DFT results

| Crystal | Symmetry | Method | G [GPa] | Elastic modulus [GPa] | ν | Density [g/cc] | Bulk modulus of elasticity [GPa] | Universal anisotropy index (5G_V/GR + KV/KR − 6) |
|---|---|---|---|---|---|---|---|---|
| Ni₇Mg₃As₄ | C2/m, #12 | DFT (r2SCAN) | 43.2 | 117 | 0.35 | 6.77 | 131 | 0.17 |